Calculated properties

According to r2SCAN+rVV10 shifted to the HSE06 gap, KTlPbSe2 (C2/m) has a 589 nm refractive index along an indicatrix axis inclined at 20° to a of 2.94, a principal refractive index at 589 nm (axis inclined 49° to c) of 3.40 and a n (E ∥ b, λ = 589 nm) of 4.30.